Calculated properties

Q: What does DFT-r2SCAN give for CdIn₅Sn₂O₁₂ (R3)?
A: The misfit strain for the best simple symmetry-preserving match to SrTiO₃(111) is 0.1 %.